DFT results

With G₀W₀@r2SCAN (with r2SCAN's spin-orbit coupling added), we obtain for Ca2PbHfO6 in P21/c a smallest direct bandgap in single-shot GW (G₀W₀) with spin–orbit effects of 4.48 eV and a calculated direct QP gap minus fundamental QP gap (G_0W_0, SOC included) of 0.15 eV. Calculations on Hg2AsCl in Pmma, no. 51 with G₀W₀@r2SCAN (with r2SCAN's spin-orbit coupling added) yield a smallest direct bandgap in single-shot GW (G₀W₀) with spin–orbit effects of 1.17 eV and a calculated direct QP gap minus fundamental QP gap (G_0W_0, SOC included) of 0.00 eV.